| Formula | Symmetry | Case | Method | Remark | Highest phonon wavenumber at q = 0 (without LO–TO splitting) [cm-1] |
|---|---|---|---|---|---|
| ordered Hg₀.₂Cd₀.₈O | C2/m | - | r²SCAN | without LO-TO splitting | 420 |
| Zr2MoPd | P4/mmm | - | MACE-MPA-0 (machine-learned potential) | without LO-TO splitting | 184 |
| TiNbGe (titanium niobium germanide) | P6̄2m | - | MACE-MPA-0 (machine-learned potential) | without LO-TO splitting | 314 |
| potassium lead chloride | P2₁/c | - | LDA | without LO-TO splitting | 223 |
| BaB₂GeO₆ | R3̄ | - | r²SCAN | without LO-TO splitting | 1240 |
| HfSnS₄ (hafnium tin sulfide) | P3m1 | under uniaxial strain of +1.5% in the [11̄00] direction | rVV10 | without LO-TO splitting | 331 |
| PdPtH₆ (palladium platinum hydride) | R3̄ | - | SevenNet-l3i5 (machine-learned potential) | without LO-TO splitting | 1523 |
| Rb₃TlF₆ (rubidium thallium fluoride) | I4/mmm | - | r²SCAN | has imaginary modes; without LO-TO splitting | 493 |